Simulation summary

At the r2SCAN+SOC level, BaSrMgAs2 (Cmc21) shows an electron band mass of 0.36 m₀.
At the r2SCAN+rVV10 level, Ca$_3$MgBr$_8$ (No. 166) shows an electron band mass of 0.51 m₀.
At the HSE06+D3 level, ZrSe$_2$O$_6$ (No. 164) (remark: doubtful: it relaxed to a cell whose proportions differ from the given one's by over 8%) shows an electron band mass of 0.89 m₀.
According to LDA, C$_{14}$H$_4$S$_{12}$ (No. 2) (ε$_{biax}$ = -1% in the (001) plane) has an electron band mass of 2.52 m₀.
According to r2SCAN+rVV10, Sc$_2$I$_2$Cl (No. 12) has an electron band mass of 2.50 m₀.
At the r2SCAN+U level, monoclinic NaMnO$_2$ shows an electron band mass of 1.90 m₀.
According to r2SCAN+rVV10, C$_{26}$H$_{19}$N$_3$O$_6$ (No. 5) has an electron band mass of 5.80 m₀.
According to r2SCAN+U, Gd3UO7 (P-1) has an electron band mass of 14.00 m₀.
According to r2SCAN+U, Fe(SO$_4$)F (No. 2) has an electron band mass of 22.00 m₀.
According to r2SCAN, PbGdAgS$_3$ (No. 12) has an electron band mass of 0.35 m₀.
At the r2SCAN level, Ca$_7$GeN$_6$ (No. 60) shows an electron band mass of 0.38 m₀.
At the r2SCAN level, Ac$_2$CdTcO$_6$ (No. 12) shows an electron band mass of 2.80 m₀.
According to r2SCAN, Li$_4$RaAs$_2$ (No. 166) has an electron band mass of 0.41 m₀.
According to r2SCAN, Sr$_2$LaBiO$_6$ (No. 12) has an electron band mass of 0.55 m₀.
According to r2SCAN, K$_3$Zn$_2$SnF$_9$ (No. 164) has an electron band mass of 0.81 m₀.
At the r2SCAN level, Cs$_2$TiClBr$_5$ (No. 107) (remark: doubtful) shows an electron band mass of 2.34 m₀.